| Compound | Symmetry | Method | Remark | Result |
|---|---|---|---|---|
| orthorhombic Pb₂PtRb | Cmcm | DFT-r2SCAN | - | unit cell volume (16 atoms) 487.4 Å³ |
| hexagonal PtTb₂Ge₃ | P6/mmm | DFT-r2SCAN | - | unit cell volume 248.2 Å³; number of formula units Z 2 |
| rhombohedral AlRh | R3̄m | rVV10 | - | unit cell volume (hexagonal axes, 6 atoms) 82.88 Å³; volume per atom 13.81 Å³ |
| orthorhombic Mg₄SSe₂Te | Ama2 | DFT (LDA) | - | unit cell volume 849.7 Å³; number of atoms in the cell 32 |
| Mg3MoW2Rh6 | Cmmm | DFT-PBEsol | - | unit cell volume (24 atoms) 350.6 Å³ |
| AlGa3N4 | Pm | PET-MAD-S 1.6 (machine-learned potential) | - | unit cell volume (8 atoms) 89.05 Å³ |
| Li2AgAsS4 | I-42m | DFT-r2SCAN | - | unit cell volume 333.5 Å³; number of atoms in the cell 16 |
| rhombohedral RhSrF₆ | R3̄ | DFT-HSE06 | doubtful: it relaxed to a cell whose proportions differ from the given one's by over 8% | unit cell volume (hexagonal axes, 24 atoms) 436.2 Å³ |
| orthorhombic Au₂SrP₄ | Fddd | DFT-r2SCAN | - | unit cell volume (56 atoms) 1249 Å³; volume per atom 22.30 Å³ |
| TlCu2VO4 | P-421c | DFT-r2SCAN | - | unit cell volume (Z = 2) 256.6 Å³ |
| YZnGa2 | P4/mmm | DFT-PBEsol | - | unit cell volume 73.11 Å³; number of atoms in the cell 4 |
| Cs3AuCl2 | I4/mmm | DFT-r2SCAN | - | unit cell volume (Z = 2) 534.3 Å³; volume per atom 44.53 Å³ |
| rhombohedral Zn₄LiAs₃ | R3̄m | DFT-r2SCAN | - | unit cell volume (hexagonal axes) 456.5 Å³; number of atoms in the cell 24 |
| IrNiSi4 | C2/m | DFT (LDA) | - | unit cell volume (Z = 4) 334.6 Å³; volume per atom 13.94 Å³ |
| orthorhombic In₂SnGeGa₂Te₆ | Amm2 | BEEF-vdW | - | unit cell volume 745.7 Å³; number of formula units Z 2; volume per atom 31.07 Å³ |
| tetragonal CoIr₂Mn | P4/mmm | r2SCAN+rVV10 | doubtful | unit cell volume 52.59 Å³; number of atoms in the cell 4 |